First-principles data

At the r2SCAN with spin–orbit coupling level, AuK2OH (space group P21/m) shows a valence spin splitting of 0.00 meV, a valence spin splitting coefficient α of 0.00 eV Å, a conduction spin splitting of 0.00 meV and a conduction spin splitting coefficient α of 0.00 eV Å.

At the r2SCAN with HSE06 band edges level, the H interstitial (H_i) in Ba3Nb2O18P4 (space group P-1) (defect formation energy minimized over growth conditions) shows a formation energy with Fermi level in mid gap of 0.06 eV.

Measurements on MgSiN2 (Pna21) at ambient pressure find a band gap of 5.6 eV (X-ray emission and absorption). According to HSE06, orthorhombic magnesium silicon nitride (space group Pna21) (at a pressure of 2 GPa) has a computed band gap of 5.69 eV.

According to r2SCAN+rVV10 with HSE06 band edges, the CsCl-type HoRh(110)/cubic gallium antimonide (110) interface (remark: this method failed a lab check: a barrier's change between two metals on one substrate; 4f levels left out) has an electron barrier of 0.38 eV and a hole barrier of 0.23 eV.